Computed values

With DFT-PBEsol, we obtain for Cl$_{6}$Rb$_{2}$Zr [No. 87] a volume of the conventional unit cell (18 atoms) of 519.3 Å³. With r2SCAN+D3(BJ), we obtain for YZnPTe [R-3m] a conventional cell volume (hexagonal axes) of 600.2 Å³, a number of formula units Z of 6 and a volume per atom of 25.01 Å³. With PET-OMAD-S (machine-learned potential), we obtain for C$_{3}$NbTaTi [No. 107] a unit cell volume of 127.8 Å³, a number of formula units Z of 2 and a volume per atom of 10.65 Å³. Calculations on Heusler TiFe2Sn [Fm-3m] with MACE-MPA-0 (machine-learned potential) yield a unit cell volume of 220.1 Å³ and a number of formula units Z of 4. With DFT-r2SCAN, we obtain for Ba$_{3}$Bi$_{2}$O$_{9}$Sc [No. 164] a unit-cell volume of 231.9 Å³, a number of atoms in the cell of 15 and a volume per atom of 15.46 Å³. With DFT-r2SCAN, we obtain for In [No. 64] a cell volume of 231.4 Å³ and a number of atoms in the cell of 8. With rev-vdW-DF2, we obtain for Bi2InPSe3 [P3m1] a unit-cell volume of 188.2 Å³ and a number of formula units Z of 1. With PET-OMat-S (machine-learned potential), we obtain for Ni3InSn2 [Cmmm] a unit cell volume (12 atoms) of 210.1 Å³. Calculations on LaNaTe$_{2}$ [No. 166] with MS0 yield a cell volume (hexagonal axes) of 416.6 Å³, a number of atoms in the cell of 12 and a volume per atom of 34.72 Å³. With DFT-r2SCAN, we obtain for AgF$_{2}$H [No. 194] a volume of the unit cell (8 atoms) of 111.8 Å³ and a volume per atom of 13.98 Å³. Calculations on Na$_{3}$Si$_{17}$ [No. 227] with optB86b-vdW yield a volume of the unit cell of 3213 Å³, a number of formula units Z of 8 and a volume per atom of 20.08 Å³. With DFT-PBEsol, we obtain for O$_{3}$PtSr [No. 63] a conventional cell volume (Z = 4) of 246.6 Å³.